Simulation summary

double perovskite Sr2NdSbO6 by DFT (r2SCAN) => electron–LO-phonon coupling constant α_e 2.44, electron polaron binding energy 147 meV, electron polaron effective mass 0.92 m₀, Fröhlich polaron coupling constant for holes 6.40, effective LO phonon energy ħω_LO 58 meV
orthorhombic germanium disulfide by r2SCAN+rVV10 and r2SCAN => electron–LO-phonon coupling constant α_e 1.37, electron polaron binding energy 49 meV, electron polaron effective mass 1.5 m₀, Fröhlich polaron coupling constant for holes 2.84, stabilisation energy of the hole polaron 104 meV, polaron-renormalized hole effective mass 8.3 m₀
monazite samarium phosphate by DFT (r2SCAN) => electron–LO-phonon coupling constant α_e 4.00, electron polaron binding energy 244 meV, electron polaron effective mass 3.9 m₀, effective LO phonon energy ħω_LO 58 meV
α-CaAlF5 [C2/c] by DFT (r2SCAN) => electron–LO-phonon coupling constant α_e 3.85, electron polaron binding energy 251 meV, electron polaron effective mass 1.4 m₀, Fröhlich polaron coupling constant for holes 13.2, effective LO phonon energy ħω_LO 62 meV
MgSiAsP [Cc, monoclinic] by DFT (r2SCAN) => electron–LO-phonon coupling constant α_e 0.262, electron polaron binding energy 13 meV, electron polaron effective mass 0.37 m₀, Fröhlich polaron coupling constant for holes 0.278, stabilisation energy of the hole polaron 14 meV, polaron-renormalized hole effective mass 0.38 m₀
Ruddlesden-Popper Sr2SnO4 [I4/mmm] by DFT (r2SCAN) => electron–LO-phonon coupling constant α_e 2.34, electron polaron binding energy 123 meV, electron polaron effective mass 0.58 m₀, Fröhlich polaron coupling constant for holes 5.16, stabilisation energy of the hole polaron 282 meV, effective LO phonon energy ħω_LO 51 meV
kalicinite (potassium bicarbonate) by r2SCAN+rVV10 and r2SCAN => electron–LO-phonon coupling constant α_e 3.96, electron polaron binding energy 209 meV, electron polaron effective mass 2.2 m₀, Fröhlich polaron coupling constant for holes 9.43, effective LO phonon energy ħω_LO 51 meV
SrTiGeO5 [P21/c, monoclinic] by DFT (r2SCAN) => electron–LO-phonon coupling constant α_e 3.31, electron polaron binding energy 264 meV, Fröhlich polaron coupling constant for holes 5.50, stabilisation energy of the hole polaron 460 meV, effective LO phonon energy ħω_LO 77 meV